DFT results

Q: What does B3LYP give for trigonal europium magnesium antimonide EuMg2Sb2 in P-3m1?
A: The spin moment of Eu is 6.97 μB.